Computed values

GeSb2Te4 (space group R-3m) by r2SCAN meta-GGA => cell volume V (hexagonal axes) 627.0 Å³, number of formula units Z 3, volume per atom 29.86 Å³
GeHfTa (space group P4/nmm) by r2SCAN meta-GGA => cell volume (6 atoms) 109.4 Å³